Simulation summary

formula, functional, remark, result
amorphous arsenic-selenium (31 at.% As and 69 at.% Se), r²SCAN with HSE06's shift, a learned potential made the glass, refractive index at 1550 nm 2.814
a-Zn27.3Si10.7W3.3O58.7, r²SCAN+rVV10, a learned potential made the glass, electronic dielectric constant 3.25; static dielectric constant 9.90